Simulation summary

compound, space group, system, method, remark, result, experiment
Ca2MnGa3, P63/mmc, -, r2SCAN, -, n(Mn 3d) per atom summed over filled states 5.5; band center ε_3d − EF of occupied Mn states -3.07 eV; n(Ga 4s) per atom summed over filled states 1.3; band center ε_4s − EF of occupied Ga states -6.14 eV; n(Ga 4p) per atom summed over filled states 2.8; band center ε_4p − EF of occupied Ga states -2.46 eV, -
AgBiW2O8, C2/m, CB electrons, HSE06+SOC, -, Seebeck coefficient α for a doping density of 1e+18/cm³ at 900 K -693 μV/K; Seebeck coefficient α for a doping density of 1e+19/cm³ at 900 K -495 μV/K; Seebeck coefficient α for a doping density of 1e+20/cm³ at 900 K -298 μV/K; Seebeck coefficient α for a doping density of 1e+21/cm³ at 900 K -108 μV/K, -
Sn2TeAt2, R-3m, -, r2SCAN+rVV10, -, principal EFG component Vzz at the Sn site 0.41 ×10²¹ V/m²; tin electric field gradient (EFG) asymmetry parameter 0.00; principal EFG component Vzz at the Te site 0.31 ×10²¹ V/m²; tellurium electric field gradient (EFG) asymmetry parameter 0.00; principal EFG component Vzz at the At site 13.2 ×10²¹ V/m²; astatine electric field gradient (EFG) asymmetry parameter 0.00, -
Fe(SeO3)F, P21/c, "(100) surface, ending in O over FeO, from the bulk band edges", r2SCAN+U, -, CBM depth below vacuum 5.00 eV, -
VCoAs, F-43m, -, r2SCAN, -, interband imaginary permittivity ε″ at 0.5 eV 40; interband imaginary permittivity ε″ at 0.75 eV 16; interband imaginary permittivity ε″ at 1 eV 9.7; interband imaginary permittivity ε″ at 1.25 eV 8.2; interband imaginary permittivity ε″ at 1.5 eV 7.8; interband imaginary permittivity ε″ at 2 eV 15, -
tetragonal CoPt(100) on trigonal SnSe2(0001), -, -, r2SCAN+rVV10, this method failed a lab check: work of separation, ideal work of separation 1.50 J m-2, -
InIr2Te3, P-3m1, -, r2SCAN+rVV10, -, minimum iridium–tellurium bond distance d_min 2.61 Å; minimum indium–iridium bond distance d_min 2.74 Å, -
YMgPt2Ge2, P-3m1, -, r2SCAN, -, N(EF) with SOC 0.39 per eV per atom, -
LaY2ZrN4, P2/m, -, r2SCAN, -, Re(ε) at 633 nm 3.8; imaginary part of the relative permittivity at 633 nm 0.90, -
MnSc2Se2S2, Cm, -, r2SCAN, -, elastic stiffness C44 41.5 GPa; elastic stiffness C55 40.4 GPa; elastic stiffness C66 22.5 GPa; elastic stiffness C15 0.1 GPa; elastic stiffness C25 1.2 GPa; elastic stiffness C35 -0.9 GPa, -
BaIr2PdGa4, R-3m, -, PBEsol, -, E_form -0.52 eV atom⁻¹, -
HoRu2SiC, Cmcm, -, r2SCAN, -, E_form -0.71 eV atom⁻¹, -
Sn3GeBr8, R-3m, -, r2SCAN+rVV10, -, energy offset between the first and second valence bands 0.00 eV, -
SrRuSi2, P21/m, -, r2SCAN, -, R at λ = 450 nm 44 %; R at λ = 550 nm 42 %; R at λ = 633 nm 41 %; R at λ = 650 nm 40 %, -
(0 1 -1) Cs4Te3SeS2 surface, P1, -, r2SCAN+rVV10, -, specific surface energy 0.27 J m-2, -
Ag5Te6, C2/m, -, r2SCAN+rVV10, -, N(EF) with SOC 0.53 per eV per atom, -
SrCrO4, I41/a, -, r2SCAN, -, elastic shear modulus 32.4 GPa; Young's modulus (Y) 85.3 GPa; Poisson's ratio 0.32; ρ_calc 4.08 g/cc; bulk modulus B 77.2 GPa; universal anisotropic index 0.78, "SrCrO4 (monoclinic, P21/c): density = 3.895 g/cm³ (288 K)"
LuNbO4, P2/c, "(001) surface, ending in O over O and LuNb, from the bulk band edges", HSE06, -, VBM depth below vacuum 8.58 eV, -
TbZrSb, I4/mmm, -, r2SCAN+rVV10, 4f levels left out, calculated Eg^SOC 0.00 eV, -
PuTa4S8, C2/m, -, r2SCAN, -, size of the spin moment per plutonium atom with spin-orbit interaction included 4.56 Bohr magnetons, -
Ba2YCu3O7, Pmmm, -, optB86b-vdW, -, Cu spin moment 0.00 Bohr magnetons, -
glassy La0.6Ti0.25Zr0.1Si0.05O1.7, -, -, r2SCAN+rVV10, a learned potential made the glass, high-frequency dielectric constant ε∞ 4.37; static relative permittivity 23.8, -
GeSSe, Pm, -, r2SCAN+rVV10, doubtful: the gap is so narrow that the bands may be crossed or inverted, calculated bandgap energy 0.05 eV, -
ZnSnTeO6, P321, -, r2SCAN, -, static k value 12.1, -